- PtTiTe3S in P3m1, on the lattice of PtPdTe3S: PBEsol+DMFT electronic heat capacity coefficient γ 16.380 mJ/(mol K²)
- Sr2RuS4 in I4/mmm: PBEsol+DMFT electronic heat capacity coefficient γ 13.972 mJ/(mol K²)
- Pd4GeSi in P4/mmm: PBEsol+DMFT electronic heat capacity coefficient γ 4.848 mJ/(mol K²)
- tetragonal Ni2Pt in I41/amd: PBEsol+DMFT electronic heat capacity coefficient γ 27.723 mJ/(mol K²)
- FeIr7 in Fm-3m, at 5 GPa: PBEsol+DMFT (remark: not the ground state) electronic heat capacity coefficient γ 27.584 mJ/(mol K²)
- tetragonal PRu2Si in P4/mmm: PBEsol+DMFT electronic heat capacity coefficient γ 5.188 mJ/(mol K²)
- orthorhombic Co4Ni in Immm: PBEsol+DMFT electronic heat capacity coefficient γ 67.45 mJ/(mol K²)
- CoNi5 in P2/m: PBEsol+DMFT electronic heat capacity coefficient γ 150.66 mJ/(mol K²)